DFT results

LaAu2Ga2 intermetallic (space group P4/nmm, no. 129); DFT-r2SCAN; plasma energy ħω_p: 4.90 eV; root mean square (RMS) electron velocity on the Fermi surface: 6.00 ×10⁵ m/s; ρλ: 13.2 ×10⁻¹⁶ Ω m²; smallest intraband plasma frequency: 3.79 eV; max. plasma freq.: 5.38 eV; resistivity–mean free path product along the best axis: 11.1 ×10⁻¹⁶ Ω m²
Sc3AsP2 (space group Pnma, no. 62); DFT-r2SCAN; plasma energy ħω_p: 2.38 eV; root mean square (RMS) electron velocity on the Fermi surface: 6.35 ×10⁵ m/s; ρλ: 57.4 ×10⁻¹⁶ Ω m²; smallest intraband plasma frequency: 2.37 eV; max. plasma freq.: 2.41 eV; resistivity–mean free path product along the best axis: 57.1 ×10⁻¹⁶ Ω m²
Pd6In2As (palladium indium arsenide) (space group P-62m, no. 189); DFT-r2SCAN; plasma energy ħω_p: 4.61 eV; root mean square (RMS) electron velocity on the Fermi surface: 6.23 ×10⁵ m/s; ρλ: 15.2 ×10⁻¹⁶ Ω m²; smallest intraband plasma frequency: 4.27 eV; max. plasma freq.: 5.23 eV; resistivity–mean free path product along the best axis: 11.9 ×10⁻¹⁶ Ω m²
Sr2AgIn (space group P21/m); DFT-r2SCAN; plasma energy ħω_p: 2.66 eV; root mean square (RMS) electron velocity on the Fermi surface: 3.70 ×10⁵ m/s; ρλ: 29.7 ×10⁻¹⁶ Ω m²; smallest intraband plasma frequency: 1.48 eV; max. plasma freq.: 4.01 eV; resistivity–mean free path product along the best axis: 14.5 ×10⁻¹⁶ Ω m²